Computed values

[r²SCAN+rVV10 with HSE06 band edges] chalcopyrite CuAlTe2(110)/tetragonal AlInAs2(100) [zincblende (110)] interface (remark: not checked against measurements): valence band offset Ev(CuAlTe2) − Ev(AlInAs2) = 0.11 eV, conduction band offset Ec(CuAlTe2) − Ec(AlInAs2) = 0.82 eV
[r²SCAN] Sn3Sr [R-3m, no. 166], dilute solid solution of manganese (remark: it replaces Sn; with a chemical potential of 0.0 eV for the replaced atom): enthalpy of dissolution of the solute from its elemental form = 0.67 eV
[evGW0@r²SCAN] ZrS2 (zirconium(IV) sulfide) [R-3m, no. 166], -1.5% isotropic strain within the (0001) plane: calculated smallest direct gap = 2.833 eV
[r²SCAN+rVV10 shifted to the HSE06 gap] C20H32Cl2MnN4O12 [P-1, no. 2]: calculated absorption threshold measured from the band-gap energy = 0.33 eV, photon energy at which the direct absorption coefficient reaches 10 μm⁻¹ = 3.74 eV, α_dir(589 nm) = 0.00 per μm, limiting efficiency of a 0.5-micrometre-thick solar cell based on the direct absorption spectrum = 4.1 %
[r²SCAN] Ag2V3PoS6 [P-62m]: net magnetic moment μ = 0.0 Bohr magnetons per atom
[r²SCAN+rVV10] Ba2P2Sc [Ibam, no. 72]: calculated band gap Eg = 0.0 eV
[r²SCAN+U shifted to the HSE06 gap] Ba5Mn4O21Y8 [I4/m, no. 87]: ordinary-ray index of refraction at a wavelength of 589 nm = 2.05, refractive index at 589 nm for light polarized along c = 2.02
[r²SCAN] Al5Cu3La2 [Ibam, no. 72]: EFG Vzz (La) = 6.52 ×10²¹ V/m², (Vxx − Vyy)/Vzz at the La site = 0.00, size of the La NMR quadrupolar coupling CQ = 32.5 MHz, maximum lanthanum nuclear quadrupole resonance (NQR) frequency = 6.96 MHz